r2SCAN meta-GGA run on hexagonal intermetallic CaCuBi (P63mc, #186) finished: unit cell volume = 148.5 Å³, number of atoms in the cell = 6